DFT results

* Cd3Ni9CN2 (P-3m1, trigonal): GGA-PBEsol cell volume 164.7 Å³, number of atoms in the cell 15, volume per atom 10.98 Å³